DFT results

At the DFT-PBEsol level, CoSn (space group No. 12) shows a N(E) within ~0.2 eV of E_F of 0.765 states/eV per atom.

At the AM05 level, CaNi2AlSi (space group No. 119) shows a N(E) within ~0.2 eV of E_F of 0.566 states/eV per atom.

At the DFT-PBEsol level, Ni2CuGa (space group No. 123) (lattice parameters set to Pt2CuGa values) shows a N(E) within ~0.2 eV of E_F of 0.378 states/eV per atom and a largest local magnetic moment (spin contribution) of 0.000 μB.

At the DFT (LDA) level, LaAuZn2Sn (space group I4mm) shows a N(E) within ~0.2 eV of E_F of 0.422 states/eV per atom.

According to r2SCAN+D3(BJ), 1T-NbSe2 (space group P-3m1) (-1.2% uniaxial strain along [1-100]) has a N(E) within ~0.2 eV of E_F of 0.573 states/eV per atom, an average electron speed at the Fermi level of 4.738 10⁵ m/s, an energy difference ΔE with respect to the unstrained lattice of 1.144 meV/atom and an axial stress under uniaxial loading (tensile positive) of -1.490 GPa.

At the DFT-PBEsol level, V4WCr (space group No. 123) shows a N(E) within ~0.2 eV of E_F of 1.216 states/eV per atom.

According to WC, ZrSi2 (space group Cmcm) (-3% uniaxial strain along [100]) has a N(E) within ~0.2 eV of E_F of 0.237 states/eV per atom.

According to DFT-r2SCAN, RuPdAs (space group No. 216) has a N(E) within ~0.2 eV of E_F of 0.449 states/eV per atom and an average electron speed at the Fermi level of 6.419 10⁵ m/s.

At the DFT-PBEsol level, BaPdNiGa (11-20) (space group No. 160) (film 6.4 angstroms in thickness) shows a N(E) within ~0.2 eV of E_F of 0.540 states/eV per atom.

According to DFT-PBEsol, CrAg3Te4 (space group P-43m) has a N(E) within ~0.2 eV of E_F of 0.448 states/eV per atom, a spin polarization near E_F of 58.49 %, a Hill-averaged shear modulus G_H of 5.59 GPa, a Young's modulus (Voigt–Reuss–Hill average) of 15.29 GPa, an elastic tensor component C11 of 30.19 GPa and an elastic tensor component C12 of 13.95 GPa.

At the DFT (LDA) level, Hf5Cr (space group Cmmm) (on the lattice of Ti5Cr) shows a N(E) within ~0.2 eV of E_F of 1.044 states/eV per atom.

At the MS2 level, MoP (space group No. 187) (under biaxial strain of +1.5% in the (0001) plane) shows a N(E) within ~0.2 eV of E_F of 0.427 states/eV per atom, an average electron speed at the Fermi level of 5.739 10⁵ m/s, an energy difference ΔE with respect to the unstrained lattice of 7.548 meV/atom and a mean in-plane stress σ_∥ (positive = tensile) of 5.447 GPa.

According to DFT-HSE06, V4GaSn (space group P4/mmm) has a N(E) within ~0.2 eV of E_F of 0.366 states/eV per atom, a Hill-averaged shear modulus G_H of 93.12 GPa, a Young's modulus (Voigt–Reuss–Hill average) of 236.9 GPa, an elastic tensor component C11 of 266.9 GPa, an elastic tensor component C12 of 151.6 GPa and an elastic tensor component C13 of 112.7 GPa.

At the HISS level, YCoIrGe2 (space group I-4m2) shows a N(E) within ~0.2 eV of E_F of 0.203 states/eV per atom.

At the DFT-r2SCAN level, CoNi2Zn (110) (space group No. 123) (film 3.6 angstroms in thickness) shows a N(E) within ~0.2 eV of E_F of 0.786 states/eV per atom, a spin polarization near E_F of -55.88 % and a largest local magnetic moment (spin contribution) of 2.020 μB.

At the DFT-HSE06 level, Ti6GeSb (space group Pm-3) shows a N(E) within ~0.2 eV of E_F of 1.172 states/eV per atom.

At the DFT (LDA) level, In5N3As2 (space group No. 160) shows a N(E) within ~0.2 eV of E_F of 0.163 states/eV per atom.

According to DFT-PBEsol, MgYScAl (110) (space group No. 216) (film 7.5 angstroms in thickness) has a N(E) within ~0.2 eV of E_F of 0.864 states/eV per atom.

According to TASK, ordered Ag2Te0.5S2.5 (space group No. 87) has a N(E) within ~0.2 eV of E_F of 0.432 states/eV per atom.

At the DFT (LDA) level, MnP-type NiGe (-0.5% uniaxial strain parallel to [001]) shows a N(E) within ~0.2 eV of E_F of 0.290 states/eV per atom.

At the r2SCAN+rVV10 level, HfPtSe2Te2 (space group No. 12) shows a N(E) within ~0.2 eV of E_F of 0.203 states/eV per atom.

According to HSE12s, AuIn4Sb (11-20) (space group No. 166) (film 4.6 angstroms in thickness) (remark: doubtful) has a N(E) within ~0.2 eV of E_F of 0.366 states/eV per atom.

According to DFT-r2SCAN, LaNi3Si (space group No. 99) (lattice parameters set to LaPd3Si values) has a N(E) within ~0.2 eV of E_F of 0.867 states/eV per atom, a ħω_p (directional average) of 3.322 eV, an in-plane Drude plasma frequency of 3.117 eV, a ħω_p,c of 3.699 eV, a direction-averaged ρλ of 15.04 10⁻¹⁶ Ω m² and an ab-plane ρ × λ of 15.56 10⁻¹⁶ Ω m².

According to DFT-HSE06, Ag3BiTe4 (010) (space group No. 31) (film 15.5 angstroms in thickness) has a N(E) within ~0.2 eV of E_F of 0.388 states/eV per atom.